Computed values

We ran r2SCAN on CoSi₃Tb (I4mm) and found that its imaginary part of the dielectric constant due to interband transitions at 3 eV is 17 and its imaginary part of the dielectric constant due to interband transitions at 5 eV is 12.
We ran r2SCAN on ScAl2Ge (P4/mmm) and found that its imaginary part of the dielectric constant due to interband transitions at 0.5 eV is 81, its imaginary part of the dielectric constant due to interband transitions at 0.75 eV is 88, its imaginary part of the dielectric constant due to interband transitions at 1 eV is 52, its imaginary part of the dielectric constant due to interband transitions at 1.25 eV is 31, its imaginary part of the dielectric constant due to interband transitions at 1.5 eV is 29 and its imaginary part of the dielectric constant due to interband transitions at 2 eV is 24.
We ran r2SCAN on YScCuGa (F-43m) and found that its imaginary part of the dielectric constant due to interband transitions at 3 eV is 12 and its imaginary part of the dielectric constant due to interband transitions at 5 eV is 7.5.
We ran r2SCAN on Ga₄NiTm (Cmcm) and found that its imaginary part of the dielectric constant due to interband transitions at 3 eV is 18 and its imaginary part of the dielectric constant due to interband transitions at 5 eV is 7.9.
We ran r2SCAN on Ca5Zn6 (Cmmm) and found that its imaginary part of the dielectric constant due to interband transitions at 0.5 eV is 72, its imaginary part of the dielectric constant due to interband transitions at 0.75 eV is 41, its imaginary part of the dielectric constant due to interband transitions at 1 eV is 26, its imaginary part of the dielectric constant due to interband transitions at 1.25 eV is 20, its imaginary part of the dielectric constant due to interband transitions at 1.5 eV is 15 and its imaginary part of the dielectric constant due to interband transitions at 2 eV is 7.2.
We ran r2SCAN on ordered Y₃PtSe₁.₅S₀.₅ (C2/m) and found that its imaginary part of the dielectric constant due to interband transitions at 0.5 eV is 42, its imaginary part of the dielectric constant due to interband transitions at 0.75 eV is 29, its imaginary part of the dielectric constant due to interband transitions at 1 eV is 18, its imaginary part of the dielectric constant due to interband transitions at 1.25 eV is 11, its imaginary part of the dielectric constant due to interband transitions at 1.5 eV is 5.2 and its imaginary part of the dielectric constant due to interband transitions at 2 eV is 3.9.
We ran r2SCAN on Hf₂P₃Y (Immm) and found that its imaginary part of the dielectric constant due to interband transitions at 3 eV is 9.6 and its imaginary part of the dielectric constant due to interband transitions at 5 eV is 9.5.
When Ca2PdCu (Fm-3m) is calculated with r2SCAN, the imaginary part of the dielectric constant due to interband transitions at 3 eV is 4.6 and the imaginary part of the dielectric constant due to interband transitions at 5 eV is 4.0.
We ran r2SCAN on ordered In₀.₅Ga₀.₅O (R3̄m) and found that its imaginary part of the dielectric constant due to interband transitions at 0.5 eV is 9.3, its imaginary part of the dielectric constant due to interband transitions at 0.75 eV is 7.9, its imaginary part of the dielectric constant due to interband transitions at 1 eV is 6.9, its imaginary part of the dielectric constant due to interband transitions at 1.25 eV is 6.7, its imaginary part of the dielectric constant due to interband transitions at 1.5 eV is 7.1 and its imaginary part of the dielectric constant due to interband transitions at 2 eV is 9.7.
We ran r2SCAN on InSnY (Cmcm) and found that its imaginary part of the dielectric constant due to interband transitions at 3 eV is 14 and its imaginary part of the dielectric constant due to interband transitions at 5 eV is 6.7.
When NiPd3Zn4 (I4/mmm) is calculated with r2SCAN, the imaginary part of the dielectric constant due to interband transitions at 3 eV is 8.4 and the imaginary part of the dielectric constant due to interband transitions at 5 eV is 7.2.
We ran r2SCAN on Ag₂InSc₂ (P4/mbm) and found that its imaginary part of the dielectric constant due to interband transitions at 3 eV is 10 and its imaginary part of the dielectric constant due to interband transitions at 5 eV is 5.9.
When Sc3Cu (Pnma) is calculated with r2SCAN, the imaginary part of the dielectric constant due to interband transitions at 0.5 eV is 39, the imaginary part of the dielectric constant due to interband transitions at 0.75 eV is 36, the imaginary part of the dielectric constant due to interband transitions at 1 eV is 30, the imaginary part of the dielectric constant due to interband transitions at 1.25 eV is 29, the imaginary part of the dielectric constant due to interband transitions at 1.5 eV is 26 and the imaginary part of the dielectric constant due to interband transitions at 2 eV is 19.
We ran r2SCAN on Hf₂NP (P6₃/mmc) and found that its imaginary part of the dielectric constant due to interband transitions at 3 eV is 16 and its imaginary part of the dielectric constant due to interband transitions at 5 eV is 7.1.
We ran r2SCAN on Nb12Al3Sb (Pmmm) and found that its imaginary part of the dielectric constant due to interband transitions at 3 eV is 22 and its imaginary part of the dielectric constant due to interband transitions at 5 eV is 11.
We ran r2SCAN on Hf3ZrAs2P2 (P3m1) and found that its imaginary part of the dielectric constant due to interband transitions at 3 eV is 11 and its imaginary part of the dielectric constant due to interband transitions at 5 eV is 9.9.
We ran r2SCAN on Ba2Ir3AgSn4 (P-4m2) and found that its imaginary part of the dielectric constant due to interband transitions at 3 eV is 7.5 and its imaginary part of the dielectric constant due to interband transitions at 5 eV is 6.2.
When ordered InSn₀.₅Si₀.₅P₂ (Fmm2) is calculated with r2SCAN, the imaginary part of the dielectric constant due to interband transitions at 0.5 eV is 0.00, the imaginary part of the dielectric constant due to interband transitions at 0.75 eV is 0.08, the imaginary part of the dielectric constant due to interband transitions at 1 eV is 3.9, the imaginary part of the dielectric constant due to interband transitions at 1.25 eV is 15, the imaginary part of the dielectric constant due to interband transitions at 1.5 eV is 18 and the imaginary part of the dielectric constant due to interband transitions at 2 eV is 9.6.
When Ti3PdN (Pm-3m) is calculated with r2SCAN, the imaginary part of the dielectric constant due to interband transitions at 0.5 eV is 19, the imaginary part of the dielectric constant due to interband transitions at 0.75 eV is 31, the imaginary part of the dielectric constant due to interband transitions at 1 eV is 29, the imaginary part of the dielectric constant due to interband transitions at 1.25 eV is 22, the imaginary part of the dielectric constant due to interband transitions at 1.5 eV is 27 and the imaginary part of the dielectric constant due to interband transitions at 2 eV is 18.
When SrMg8Pd4 (I4/mmm) is calculated with r2SCAN, the imaginary part of the dielectric constant due to interband transitions at 3 eV is 5.6 and the imaginary part of the dielectric constant due to interband transitions at 5 eV is 3.5.
When Cu6AuGe2 (Immm) is calculated with r2SCAN, the imaginary part of the dielectric constant due to interband transitions at 3 eV is 12 and the imaginary part of the dielectric constant due to interband transitions at 5 eV is 8.1.
We ran r2SCAN on Cu₃Pt₂Y (P6/mmm) and found that its imaginary part of the dielectric constant due to interband transitions at 3 eV is 12 and its imaginary part of the dielectric constant due to interband transitions at 5 eV is 6.1.
When CaRuSb₂ (P4/nmm) is calculated with r2SCAN, the imaginary part of the dielectric constant due to interband transitions at 0.5 eV is 12, the imaginary part of the dielectric constant due to interband transitions at 0.75 eV is 12, the imaginary part of the dielectric constant due to interband transitions at 1 eV is 22, the imaginary part of the dielectric constant due to interband transitions at 1.25 eV is 32, the imaginary part of the dielectric constant due to interband transitions at 1.5 eV is 23 and the imaginary part of the dielectric constant due to interband transitions at 2 eV is 13.
We ran r2SCAN on GaPtRh₃ (C2/c) and found that its imaginary part of the dielectric constant due to interband transitions at 3 eV is 16 and its imaginary part of the dielectric constant due to interband transitions at 5 eV is 6.3.